Simulation summary

r²SCAN gives Fe12Ga5GeV6 in Pmmm a shear modulus of 96 GPa and an E of 240 GPa.
r²SCAN predicts that Ba2N2Ni in I4/mmm has a shear modulus of 26.4 GPa, an E of 69.7 GPa, a Poisson's ratio of 0.32, a theoretical density of 5.60 g/cm³, an inverse volume compressibility of 64.1 GPa and a universal elastic anisotropy index of 0.80.
r2SCAN+U+rVV10 predicts that O9V4Zn2 in P-1 has a shear modulus of 81 GPa and an E of 216 GPa.
r²SCAN predicts that Ti6Ge5 in Ibam has a shear modulus of 92.8 GPa, an E of 228 GPa, a Poisson's ratio of 0.23, a theoretical density of 6.19 g/cm³, an inverse volume compressibility of 138 GPa and a universal elastic anisotropy index of 0.05.
r²SCAN gives MnAl12 in Im-3 a shear modulus of 65.0 GPa, an E of 154 GPa, a Poisson's ratio of 0.19, a theoretical density of 3.03 g/cm³, an inverse volume compressibility of 81.7 GPa and a universal elastic anisotropy index of 0.00.
r²SCAN predicts that CaCu2GeSe4 in I-42m has a shear modulus of 12.8 GPa, an E of 35.5 GPa, a Poisson's ratio of 0.39, a theoretical density of 4.81 g/cm³, an inverse volume compressibility of 49.0 GPa and a universal elastic anisotropy index of 1.3.
r2SCAN+rVV10 gives IrLaSr2 in Amm2 a shear modulus of 13.8 GPa, an E of 36.2 GPa, a Poisson's ratio of 0.31, a theoretical density of 5.63 g/cm³, an inverse volume compressibility of 29.2 GPa and a universal elastic anisotropy index of 1.8.
r²SCAN gives GePt2Sc in Cmcm a shear modulus of 62.4 GPa, an E of 167 GPa, a Poisson's ratio of 0.34, a theoretical density of 12.7 g/cm³, an inverse volume compressibility of 168 GPa and a universal elastic anisotropy index of 1.4.
r²SCAN predicts that AsHoPd in Pnma has a shear modulus of 56.7 GPa, an E of 147 GPa, a Poisson's ratio of 0.29, a theoretical density of 10.1 g/cm³, an inverse volume compressibility of 118 GPa and a universal elastic anisotropy index of 0.13.
r²SCAN gives Al3Ti2V3 in Pmmm a shear modulus of 75.2 GPa, an E of 186 GPa, a Poisson's ratio of 0.24, a theoretical density of 4.55 g/cm³, an inverse volume compressibility of 116 GPa and a universal elastic anisotropy index of 2.7.